Calculated properties

With r2SCAN meta-GGA, we obtain for TiCrAl6 (P4/mmm) a closest Al–Al contact distance of 2.70 angstrom, a NN Cr–Al separation of 2.70 angstrom and a NN Ti–Al separation of 2.70 angstrom.

Calculations on GaSiO₃ (P3̄1m, No. 162) with r2SCANh yield a ΔE_f of -2.49 eV per atom.

Calculations on C15 ZrMo2 (Fd-3m) with HSEsol yield a bulk modulus K of 217 GPa. Experiment gives it a bulk modulus of 200.4 GPa (C15 Laves, polycrystal, sample with 5% Mo, corrected for porosity, ultrasonic pulse-echo).

With r2SCAN+rVV10 with HSE06 band edges, we obtain for Pbam lead zirconate (001) contacted by Pm3̄m Ba₃SnO(100) (remark: this method failed a lab check: a barrier's change between two metals on one substrate) a Schottky barrier Φ_n of 0.12 eV and a Schottky barrier Φ_p of 3.41 eV.

With r2SCAN+rVV10, we obtain for C₉H₁₈CoN₃OS₂ (P1̄, No. 2) a NN H–C separation of 1.09 angstrom, a NN N–O separation of 1.19 angstrom, a NN N–C separation of 1.48 angstrom, a NN N–Co separation of 1.74 angstrom and a NN C–S separation of 1.84 angstrom.

With QSGW, we obtain for Cd₂YAsO₆ (R3, No. 146) a calculated VBM–CBM gap of 4.54 eV.

With HSE06 hybrid DFT, we obtain for Ti2Ru3Al (P4/mmm) (+3.6% biaxial strain in the (001) plane) a near-Fermi-level density of states (DOS, window half-width ≈ 0.2 eV) of 0.337 states/eV per atom, an E_strain of 53.79 meV per atom and a half-trace of the in-plane stress tensor (compression negative) of 16.01 GPa.

With r2SCAN meta-GGA, we obtain for ordered Mg₀.₇₅Cd₀.₂₅O (Cmmm, No. 65) (at 600 K) an a-axis lattice thermal conductivity of a single 100 nm grain of 3.2 W/(m·K), a b-axis κ_ph within one 100 nm crystallite of 3.0 W/(m·K) and an intragrain lattice thermal conductivity along c for a grain size of 100 nm of 4.4 W/(m·K).